{"formula": "monoclinic Ca₂Cu₃Mg₂", "sg": "No. 12", "xc": "r2SCAN", "convex hull distance ΔE_hull [meV atom⁻¹]": 72, "cohesive energy (E_coh) [eV/atom]": 2.80, "density of states at the Fermi energy [per eV per atom]": 0.48, "Sommerfeld parameter γ from the bare DOS at E_F [mJ/(mol K²)]": 7.84, "volumetric mass density [g/cm^3]": 3.47}
{"formula": "tetragonal Ge₂PtSnSr", "sg": "No. 107", "xc": "r2SCAN", "convex hull distance ΔE_hull [meV atom⁻¹]": 32, "cohesive energy (E_coh) [eV/atom]": 4.32, "density of states at the Fermi energy [per eV per atom]": 0.34, "Sommerfeld parameter γ from the bare DOS at E_F [mJ/(mol K²)]": 4.00, "volumetric mass density [g/cm^3]": 8.05, "DFT+SOC formation energy [eV/atom]": -0.615}
{"formula": "trigonal CInMnMo", "sg": "No. 164", "xc": "r2SCAN", "convex hull distance ΔE_hull [meV atom⁻¹]": 75, "cohesive energy (E_coh) [eV/atom]": 4.76, "density of states at the Fermi energy [per eV per atom]": 0.31, "Sommerfeld parameter γ from the bare DOS at E_F [mJ/(mol K²)]": 2.96, "volumetric mass density [g/cm^3]": 8.40}
{"formula": "rhombohedral Ca₂Pt₉Y", "sg": "No. 166", "xc": "r2SCAN", "convex hull distance ΔE_hull [meV atom⁻¹]": 21, "cohesive energy (E_coh) [eV/atom]": 5.83, "density of states at the Fermi energy [per eV per atom]": 0.57, "Sommerfeld parameter γ from the bare DOS at E_F [mJ/(mol K²)]": 16.2, "volumetric mass density [g/cm^3]": 14.55, "DFT+SOC formation energy [eV/atom]": -0.857}
{"formula": "orthorhombic Ba₂P₂Sc", "sg": "No. 72", "xc": "r²SCAN+rVV10", "convex hull distance ΔE_hull [meV atom⁻¹]": 33, "cohesive energy (E_coh) [eV/atom]": 4.44, "density of states at the Fermi energy [per eV per atom]": 0.69, "Sommerfeld parameter γ from the bare DOS at E_F [mJ/(mol K²)]": 8.20, "volumetric mass density [g/cm^3]": 4.21}
{"formula": "orthorhombic Ba₈In₂Sn", "sg": "No. 71", "xc": "r2SCAN", "convex hull distance ΔE_hull [meV atom⁻¹]": 71, "cohesive energy (E_coh) [eV/atom]": 2.61, "density of states at the Fermi energy [per eV per atom]": 0.46, "Sommerfeld parameter γ from the bare DOS at E_F [mJ/(mol K²)]": 11.9, "volumetric mass density [g/cm^3]": 4.92, "DFT+SOC formation energy [eV/atom]": -0.395}
{"formula": "monoclinic Rh₃RuV₂", "sg": "No. 10", "xc": "r2SCAN", "convex hull distance ΔE_hull [meV atom⁻¹]": 68, "cohesive energy (E_coh) [eV/atom]": 5.65, "density of states at the Fermi energy [per eV per atom]": 0.78, "Sommerfeld parameter γ from the bare DOS at E_F [mJ/(mol K²)]": 11.04, "volumetric mass density [g/cm^3]": 10.51}
{"formula": "Ag12Sb4S13", "sg": "I-43m", "xc": "r2SCAN", "convex hull distance ΔE_hull [meV atom⁻¹]": 36, "cohesive energy (E_coh) [eV/atom]": 3.04, "density of states at the Fermi energy [per eV per atom]": 0.85, "Sommerfeld parameter γ from the bare DOS at E_F [mJ/(mol K²)]": 58.0, "volumetric mass density [g/cm^3]": 5.23, "DFT+SOC formation energy [eV/atom]": -0.171}
{"formula": "monoclinic Fe₃La₂Sn₅", "sg": "No. 12", "xc": "r2SCAN", "convex hull distance ΔE_hull [meV atom⁻¹]": 185, "cohesive energy (E_coh) [eV/atom]": 4.08, "density of states at the Fermi energy [per eV per atom]": 0.43, "Sommerfeld parameter γ from the bare DOS at E_F [mJ/(mol K²)]": 10.1, "volumetric mass density [g/cm^3]": 7.58, "DFT+SOC formation energy [eV/atom]": -0.264}
{"formula": "monoclinic Au₄La₃Pd₂", "sg": "No. 12", "xc": "r2SCAN", "convex hull distance ΔE_hull [meV atom⁻¹]": 24, "cohesive energy (E_coh) [eV/atom]": 4.61, "density of states at the Fermi energy [per eV per atom]": 0.63, "Sommerfeld parameter γ from the bare DOS at E_F [mJ/(mol K²)]": 13.32, "volumetric mass density [g/cm^3]": 10.98, "DFT+SOC formation energy [eV/atom]": -0.875}
{"formula": "BaMg2Ag4", "sg": "I4/mmm", "xc": "r2SCAN", "convex hull distance ΔE_hull [meV atom⁻¹]": 38, "cohesive energy (E_coh) [eV/atom]": 2.63, "density of states at the Fermi energy [per eV per atom]": 0.32, "Sommerfeld parameter γ from the bare DOS at E_F [mJ/(mol K²)]": 5.18, "volumetric mass density [g/cm^3]": 6.53}
{"formula": "monoclinic Ce₂PtSi₂", "sg": "No. 12", "xc": "r2SCAN", "convex hull distance ΔE_hull [meV atom⁻¹]": 5, "cohesive energy (E_coh) [eV/atom]": 5.62, "density of states at the Fermi energy [per eV per atom]": 0.88, "Sommerfeld parameter γ from the bare DOS at E_F [mJ/(mol K²)]": 10.35, "volumetric mass density [g/cm^3]": 7.82, "DFT+SOC formation energy [eV/atom]": -1.019}